[DFT (r2SCAN)] magnesium phosphate(010) surface [P2_1/c]: surface energy = 0.92 J/m2
[DFT (r2SCAN)] Co2 Ge4 Os1(123) surface [I4_1/a], without spin polarization: surface energy = 1.66 J/m2
[r2SCAN+rVV10] TlGaAs2 [I-42d], (001) surface: surface energy = 0.71 J/m2
[DFT (r2SCAN)] Er2 Fe1 Ir3(11-22) surface [P6_3/mmc]: surface energy = 2.03 J/m2
[DFT (r2SCAN)] Gd1 K1 O3 Pd1(001) surface [C2/m], outermost layer K, subsurface O: surface energy = 0.45 J/m2
[DFT (LDA)] In2 Rh1(311) surface [Fm-3m], film thickness 11.4 Å: surface energy = 1.45 J/m2
[r2SCAN+U] CaVSi2O6 [C2/c], (22-1) surface: surface energy = 1.19 J/m2
[DFT (r2SCAN)] O13 Sr5 V3(10-11) surface [P6_3/m], outermost layer half a plane of O, subsurface half a plane of Sr, O, half a plane of O and SrVO: surface energy = 0.69 J/m2
[DFT (r2SCAN)] zirconium thallium carbide MAX phase(10-10) surface: surface energy = 1.70 J/m2